DFT results

Calculations on YAg2Ga2 intermetallic (space group Fmmm) with MACE-MPA-0 (machine-learned potential) yield a unit cell volume of 402.0 Å³, a number of formula units Z of 4 and a volume per atom of 20.10 Å³.
Calculations on rhenium phosphide (Re2P) (space group Pnma) with r2SCAN yield a unit cell volume (12 atoms) of 163.6 Å³.
With HSE06, we obtain for La3Y3Zn3Mg2Al (space group Imm2) a unit cell volume of 640.3 Å³ and a number of formula units Z of 2.
With HSE06+D3, we obtain for chalcopyrite CdSnAs2 (space group I-42d) a unit cell volume (16 atoms) of 434.1 Å³ and a volume per atom of 27.13 Å³.
Calculations on TiSi2 (space group P6422) with r2SCAN yield a unit cell volume (Z = 3) of 125.8 Å³.
With r2SCAN+D3(BJ)-ATM, we obtain for magnesium cadmium sulfide (Mg2Cd3S5) (space group Imm2) a unit cell volume of 479.3 Å³, a number of formula units Z of 2 and a volume per atom of 23.96 Å³.
With MACE-MPA-0 (machine-learned potential), we obtain for Ge4HfSn2SiO16 (space group P1) a unit cell volume of 438.6 Å³, a number of formula units Z of 1 and a volume per atom of 18.28 Å³.
Calculations on Ba4P2IBr (space group P2/m) with LAK yield a unit cell volume (8 atoms) of 321.0 Å³.